Calculated properties

When beryllium diphosphide in C2/c, no. 15 is calculated with r²SCAN, the mean CLTE (1000 K) is 7.7 ppm/°C and the mean CLTE (1300 K) is 7.9 ppm/°C.
When KMo3O14P2 in P21/m, no. 11 is calculated with r2SCAN+U, the energy above the convex hull is 0.0 meV per atom and the D_calc is 3.68 g/cm3.
We ran r²SCAN on Ti2MnIr2CuGa2 in P-4m2 and found that its average atomic basin volume of titanium from Bader analysis is 9.4 Å³, its average atomic basin volume of manganese from Bader analysis is 12.1 Å³, its average atomic basin volume of iridium from Bader analysis is 21.9 Å³, its average atomic basin volume of copper from Bader analysis is 12.5 Å³ and its average atomic basin volume of gallium from Bader analysis is 12.8 Å³.
When Co2GdBaO5 in P4/mmm, no. 123 is calculated with r2SCAN+U, the C11 is 253 GPa, the C12 is 163 GPa, the C13 is 68.2 GPa, the C33 is 200 GPa, the C44 is 53.2 GPa and the C66 is 118 GPa.
We ran r²SCAN on Gd on F-terminated diamond(111) and found that its γ_int is -6.41 J m-2.
When VNi2Te6 in C2/m is calculated with rVV10, the softest optical mode frequency at q = 0 (negative if unstable) is 39.63 1/cm.
We ran r²SCAN on GaNiFe2 in I4/mmm, no. 139 and found that its formation energy per atom is -0.1 eV/atom.
When YMnAl11 in C2/m is calculated with r²SCAN, the C11 is 159 GPa, the C12 is 45.8 GPa, the C13 is 55.5 GPa, the C22 is 156 GPa, the C23 is 67.3 GPa and the C33 is 128 GPa.
We ran r2SCAN+rVV10 on La8GeSe4S3 in R-3m, no. 166 and found that its C11 is 128 GPa, its C12 is 40.4 GPa, its C13 is 59.5 GPa, its C33 is 110 GPa, its C44 is 62.6 GPa and its C14 is -27.0 GPa.
We ran r2SCAN with HSE06 band edges on N_{O} in zirconium tungstate phosphate in Pbcn, no. 60 (site 8d at 0.07 0.35 0.87) and found that its zero-phonon energy for electron capture at a centre of charge 0 is 3.24 eV, its lattice relaxation energy for electron capture by the 0 charge state is 1.25 eV, its mean phonon energy of the q → q − 1 electron-capture transition with q = 0 is 79 meV, its lower limit on the Huang–Rhys factor for electron capture by a center of charge 0 is 15.8 and its PL peak position for radiative electron capture by the 0 charge state is 1.99 eV.
We ran GW (G₀W₀@r2SCAN) on AlLi2H5 in P4/mmm, no. 123 and found that its calculated E_gap is 3.7 eV.
We ran r²SCAN on SnY2F8 in C2/m, no. 12 and found that its C46 is -4.2 GPa.
When the (011) face of Y2CuS2O14Te2 in P-1, no. 2 (terminated by half a layer of O over half a layer of S2O2, O, half a layer of O and Y, from the bulk band edges) is calculated with r²SCAN, the conduction band minimum below the vacuum level is 7.0 eV.
We ran r²SCAN on WZnN2 in P63mc, no. 186 (at 300 K) and found that its κ_lat (a axis) is 32 W/mK, its b-axis lattice thermal conductivity is 32 W/mK and its LTC along the c-axis is 12 W/mK.
We ran r2SCAN+rVV10 on Sr2Ca2Sb2O in I4/mmm (at 300 K) and found that its lattice heat conductivity is 4.5 W/mK, its phonon thermal conductivity of the isotopically pure crystal is 4.6 W/mK, its κ_lat (grain size 100 nm) is 3.1 W/mK, its lattice thermal diffusivity (D_lat) is 3.2 mm²/s, its C_V is 1.43 MJ/(m³ K) and its heat-capacity-weighted anharmonic linewidth (% of frequency) is 2.4.
We ran r²SCAN on Ga2Ag3Ba in C2/m, no. 12 and found that its 4p-projected electron count per Ga site in the occupied bands is 2.7 and its Ga 4p-band center vs. E_F (occupied states) is -2.27 eV.